First-principles data

With r2SCAN+rVV10 with HSE06 band edges, we obtain for Pm on Cd's site in Mg2CdSeS2 (Cmc21) (in the growth that favours it most) (remark: further charges may be stable) a midgap formation energy of 0.46 eV.
Calculations on an O vacancy in Ra2In2O5 (Ima2, #46) (Wyckoff position 8c at (0.01, 0.75, 0.25), growth conditions giving the defect its lowest formation energy) with r2SCAN with HSE06 band edges (remark: further charges may be stable) yield a midgap formation energy of -0.99 eV.
With r2SCAN+rVV10 with HSE06 band edges, we obtain for As on the Sb site in Sr4SbAsO (I4mm, #107) (growth conditions giving the lowest defect formation energy) a midgap formation energy of 0.05 eV.
With r2SCAN with HSE06 band edges, we obtain for Be on the Sn site in chalcopyrite BeSnAs2 (I-42d, #122) (growth conditions giving the lowest defect formation energy) (remark: further charges may be stable) a midgap formation energy of 0.33 eV.
With r2SCAN with HSE06 band edges, we obtain for a Cl dopant on a F site in AuOF (R-3, #148) (Δμ from equilibrium with the host's decomposition products) a midgap formation energy of 0.64 eV.
With r2SCAN with HSE06 band edges, we obtain for a vanadium dopant on a Cd site in Na3Cd2AsO6 (C2/m, #12) (growth conditions giving the lowest defect formation energy) a midgap formation energy of 0.55 eV.
With r2SCAN with HSE06 band edges, we obtain for Zn vacancy in Zn2WO4 (C2/c) (in the growth that favours it most) a midgap formation energy of 1.00 eV.
With r2SCAN with HSE06 band edges, we obtain for a Mg dopant on a La site in pyrochlore La2Hf2O7 (Fd-3m, #227) (growth conditions giving the lowest defect formation energy) a midgap formation energy of 0.07 eV.
With r2SCAN+rVV10 with HSE06 band edges, we obtain for F on S's site in 2H-MoS2 (P63/mmc) (in the growth that favours it most) a midgap formation energy of 1.40 eV.
Calculations on a Cl dopant on an O site in laurionite-type Pb(OH)I (Δμ from equilibrium with the host's decomposition products) with r2SCAN with HSE06 band edges yield a midgap formation energy of 2.35 eV.
With r2SCAN with HSE06 band edges, we obtain for a Co dopant on a Pd site in PdSeO4 (C2/c, #15) (Δμ from equilibrium with the host's decomposition products) a midgap formation energy of 0.62 eV.
Calculations on the Li self-interstitial in LiCl·H2O (Cmcm, #63) (growth conditions giving the lowest defect formation energy) with r2SCAN with HSE06 band edges (remark: further charges may be stable) yield a midgap formation energy of 1.14 eV.
With r2SCAN with HSE06 band edges, we obtain for a Co dopant on a Cu site in Cu2InAlS4 (I-4, #82) (lattice site 2a (0 0 0), growth environment most favourable for its incorporation) (remark: further charges may be stable) a midgap formation energy of 0.20 eV.
With r2SCAN+rVV10 with HSE06 band edges, we obtain for Cd on Zn's site in CdZn4Te4Se (Imm2) (site 4d at 0 0.2 0.03, in the growth that favours it most) a midgap formation energy of 0.10 eV.
With r2SCAN+rVV10 with HSE06 band edges, we obtain for Se vacancy in monoclinic InSe (C2/m) (in the growth that favours it most) a midgap formation energy of 1.18 eV.
With r2SCAN with HSE06 band edges, we obtain for Si on B's site in SnB4O7 (Pmn21) (site 4b at 0.12 0.67 0.45, in the growth that favours it most) a midgap formation energy of 1.81 eV.